When the scandium rhodium silicide Sc2Rh3Si5 (Ibam, no. 72) is calculated with r²SCAN, the colour CIELAB (L*) is 72, the colour CIELAB (a*) is 2, the colour CIELAB (b*) is -2 and the colour CIELAB (C*) is 2.

We ran r2SCAN+rVV10 on UI2Cl (Cmcm, no. 63) and found that its mean Bader charge (U) is 1.92 e, its mean Bader charge (I) is -0.60 e and its mean Bader charge (Cl) is -0.71 e.

When In4BP5 (I-4m2) is calculated with B3LYP, the calculated band gap is 1.39 eV.

When intermetallic ZrNi6Al (P4/mmm, no. 123) (at 16 GPa) is calculated with HISS, the density of states within about 0.2 eV of the Fermi level is 0.357 states/eV per atom.

When Ca2Mg3Ag4 (Cmce) is calculated with r²SCAN, the mean Bader charge (Ca) is 1.37 e, the mean Bader charge (Mg) is 1.34 e and the mean Bader charge (Ag) is -1.69 e.

We ran r2SCAN+rVV10 with HSE06 band edges on the Au(001)–monoclinic tungsten trioxide-structured WO3(010) interface and found that its electron barrier is 0.241 eV.

When wollastonite (monocalcium silicate) (P-1, no. 2) (at 600 K) is calculated with r²SCAN, the frequency below which heat is carried in 100 nm grains (50%) is 79 cm-1 and the frequency below which heat is carried in 100 nm grains (90%) is 463 cm-1.

When Pt_Au (next to 10 Au and 2 Cr) in intermetallic CrAu8 (I4/mmm, no. 139) (1 in 24) is calculated with PBEsol (remark: doubtful), the net spin moment of the cell is 13.02 μB.

We ran HSE06 with spin–orbit coupling on holes in SrAg2SiSe2S2 (C2, no. 5) and found that its highest power factor over relaxation time (300 K) is 2.8 ×10¹⁰ W/(m K² s), its highest power factor over relaxation time (600 K) is 7.6 ×10¹⁰ W/(m K² s) and its highest power factor over relaxation time (900 K) is 14 ×10¹⁰ W/(m K² s).

When AgZnPS4 (Pna21, no. 33) is calculated with r²SCAN, the bulk over shear modulus is 1.92, the longitudinal sound speed is 4.31 km/s, the transverse sound speed is 2.39 km/s, the mean sound speed is 2.66 km/s, the Debye temperature is 288 K and the minimum lattice thermal conductivity is 0.67 W/(m K).

We ran r²SCAN on intermetallic Ag2GaAl2 (P-3m1, no. 164) and found that its unscreened plasma energy of free electrons is 7.13 eV, its least unscreened plasma energy over polarisations is 5.79 eV, its lowest plasmon is 12.21 eV, its plasmonic quality −ε1/ε2 at 633 nm is 1.5, its sunlight absorbed by an opaque piece is 14 % and its daylight through a 10 nm film is 13 %.

When Fr2TlFeO4 (I-4) is calculated with r2SCAN+U, the net magnetic moment is 0.00 μB/atom.

We ran LDA on gamma-molybdenum monocarbide and found that its density is 8.96 g/cm³, its energy above competing phases is -78 meV/atom and its states at Fermi level is 0.20 per eV per atom. In the lab, MoC (P-6m2) shows a density of 8.774 g/cm³ (WC type, 298 K, theoretical, from lattice constants).

When Cu2HgSiTe3S (Cm, no. 8) is calculated with HSE06 with spin–orbit coupling, the undoped conductivity over relaxation time (600 K) is 0.0029 ×10¹⁸ per Ω m s and the undoped conductivity over relaxation time (900 K) is 0.056 ×10¹⁸ per Ω m s.

When the strontium chromium fluoride SrCrF5 (C2/c, no. 15) is calculated with r2SCAN+U, the volume is 15.7 Å³/atom.

When intermetallic Mg4NiBi (C2/c, no. 15) is calculated with r²SCAN, the interband ε2 (3 eV) is 17 and the interband ε2 (5 eV) is 4.0.